DFT results

* rhombohedral AmFrCl$_6$ (space group R$\bar{3}$m): DFT-HSE06 calculated direct band gap 1.53 eV
* rhombohedral Ga$_7$Ag$_2$Sr$_3$ (space group R$\bar{3}$m): DFT-r2SCAN unscreened free-electron (Drude) plasma energy 5.22 eV, lowest principal unscreened plasma frequency 4.31 eV, lowest plasmon energy 11.98 eV, localised surface plasmon Q factor (−ε$_1$/ε$_2$) for 633 nm light 0.61, α$_s$ (opaque sample) 30 %, daylight transmission at 10 nm thickness 25 %
* rhombohedral Be$_2$BO$_3$H (space group R$\bar{3}$c): mTASK (remark: doubtful) electron effective mass m* 7.35 m₀
* rhombohedral samarium oxyfluoride, O vacancy (V$_{\mathrm{O}}$): DD-RSH-CAM (remark: further charges may be stable; 4f levels left out) (+2/+1) level relative to the valence band maximum 5.32 eV, (+2/+1) level's depth below the conduction band minimum 2.67 eV, (+1/0) level relative to the valence band maximum 5.77 eV, donor ionization energy (+1/0) 2.23 eV, acceptor ionization energy (0/-1) 6.80 eV, (0/-1) level's depth below the conduction band minimum 1.20 eV
* tetragonal Ru$_2$TbB$_2$ (space group I4/mmm): DFT-r2SCAN magnetic moment per atom 1.24 Bohr magnetons per atom
* cubic Au$_3$V (space group Pm$\bar{3}$m), lattice fixed to that of VPt$_3$: DFT (LDA) (remark: doubtful) shear modulus (VRH average) 30.50 GPa, E$_{VRH}$ 88.84 GPa, elastic constant C$_{11}$ 350.1 GPa, polycrystalline Poisson's ratio ν (Hill average) 0.456, polycrystalline longitudinal sound velocity 4.506 km/s, shear sound speed (polycrystalline) 1.278 km/s
* orthorhombic Y$_2$LaSe$_3$ (space group Immm): r2SCAN+rVV10 (remark: metallic, and in good metals electrons carry most of the heat) bulk-to-shear modulus ratio 2.33, compressional wave velocity 4.63 km/s, transverse acoustic velocity 2.42 km/s, Debye sound velocity v$_D$ 2.70 km/s, Θ$_D$ 275 K, minimum lattice thermal conductivity 0.61 W/(m K)
* orthorhombic AgCu$_3$ (space group Pmmn): DFT-r2SCAN heat of formation 0.09 eV/atom